DFT results

With PBEsol, harmonic, we obtain for tetragonal Mg3MnO4 in I4/mmm, No. 139 a ratio of the lowest phonon gap's upper edge to its lower (1 if there is no gap) by PBEsol of 1, a zero-point energy by PBEsol of 64.1 meV per atom, a vibrational entropy at 298 K by PBEsol of 134.4 J/(mol K) and a harmonic heat capacity per volume at 298 K by PBEsol of 3.37 MJ/(m³·K).